DFT results

Compound  Space group  Theory  Net magnetic moment [μB/formula unit]
Pu2KF8  No. 12  r2SCAN+U  9.00